Calculations on the sodium magnesium aluminum sulfide NaMg2AlS4 (space group I-42m) with r2SCAN meta-GGA yield a cell volume (Z = 2) of 362.9 Å³.
With r2SCAN+rVV10, we obtain for the yttrium telluride Y2Te3 (space group Pnma) a cell volume of 643.0 Å³, a number of formula units Z of 4 and a volume per atom of 32.15 Å³.
With EAM (force field), we obtain for the Ta-Al compound TaAl (space group R-3m) (remark: doubtful: it relaxed to a cell whose proportions differ from the given one's by over 8%) a volume of the conventional unit cell (hexagonal axes, 6 atoms) of 105.4 Å³.
Calculations on the titanium gallium oxide Ti6Ga2O (space group P-3m1) with r2SCAN+D3(BJ) yield a unit cell volume of 129.5 Å³, a number of atoms in the cell of 9 and a volume per atom of 14.39 Å³.
With r2SCAN meta-GGA, we obtain for ScCo2BC (space group Cmcm) a volume of the unit cell (20 atoms) of 205.4 Å³.
With DFT (PBEsol), we obtain for the lanthanum zinc germanide LaZn3Ge (space group Fmm2) a volume of the conventional unit cell (20 atoms) of 374.1 Å³.
With PET-OMat-S (machine-learned potential), we obtain for CuPt-ordered In2PAs (space group R3m) a unit cell volume (hexagonal axes) of 336.4 Å³ and a number of formula units Z of 3.
Calculations on Li5V4N8 (space group P1) with DFT (PBEsol) yield a volume of the unit cell (Z = 1) of 183.4 Å³.
Calculations on ZrNb2TiSi4 (space group Pmm2) with PET-OMAD-S (machine-learned potential) yield a unit cell volume of 126.1 Å³ and a number of formula units Z of 1.
Calculations on the rubidium thallium telluride RbTlTe (space group P4/nmm) with r2SCAN+rVV10 yield a volume of the conventional unit cell of 243.2 Å³, a number of formula units Z of 2 and a volume per atom of 40.54 Å³.
With MACE-MPA-0 (machine-learned potential), we obtain for Na2YScSeS3 (space group Pm) a cell volume (8 atoms) of 181.1 Å³.
With r2SCAN+rVV10, we obtain for zinc-blende BP (space group F-43m) a volume of the conventional unit cell of 93.04 Å³ and a number of formula units Z of 4.
Calculations on Ba3AlO4F (space group I4/mcm) with DFT (PBEsol) yield a volume of the conventional unit cell (36 atoms) of 586.3 Å³ and a volume per atom of 16.29 Å³.
With r2SCAN+rVV10, we obtain for the tin molybdenum sulfide SnMo31S64 (space group P-6m2) a conventional cell volume (Z = 1) of 1748 Å³ and a volume per atom of 18.21 Å³.
Calculations on Hf3CN (space group R3m) with r2SCAN meta-GGA yield a cell volume (hexagonal axes, Z = 3) of 215.5 Å³ and a volume per atom of 14.37 Å³.
Calculations on the potassium lutetium fluoride K3LuF6 (space group Fm-3m) with r2SCAN meta-GGA yield a volume of the conventional unit cell of 774.4 Å³ and a number of formula units Z of 4.
Calculations on ordered PtAl0.25Ga0.75Ge (space group P-43m) with CHGNet 0.3.0 (machine-learned potential) yield a cell volume (12 atoms) of 218.4 Å³.
With DFT (PBE), we obtain for the lanthanum magnesium antimonide LaMgSb (space group I4/mmm) a volume of the conventional unit cell (12 atoms) of 339.7 Å³.
With DFT (PBEsol), we obtain for ordered Zr0.5Ti0.5Si2 (space group Pm) a unit cell volume of 90.88 Å³ and a number of atoms in the cell of 6.
With rev-vdW-DF2, we obtain for Ti2SSe3 (space group P-1) a volume of the unit cell of 260.5 Å³ and a number of formula units Z of 2.
Calculations on B1 CaS with PBE+D2 yield a conventional cell volume of 183.2 Å³ and a number of atoms in the cell of 8.
With rev-vdW-DF2, we obtain for the Y-Cu-Pb compound YCuPb (space group P63/mmc) a conventional cell volume of 134.1 Å³ and a number of formula units Z of 2.
Calculations on ordered Al0.25In0.75P0.25As0.5Sb0.25 (space group Amm2) with r2SCAN meta-GGA yield a unit-cell volume of 361.1 Å³ and a number of atoms in the cell of 16.
Calculations on PdCd3 (space group Pm-3m) with DFT-LDA yield a unit cell volume of 69.18 Å³, a number of formula units Z of 1 and a volume per atom of 17.29 Å³.